First-principles data

BiO(IO₃) (space group Pca2₁, #29)
functional: r²SCAN+D4
unit cell volume: 355.7 Å³
number of atoms in the cell: 24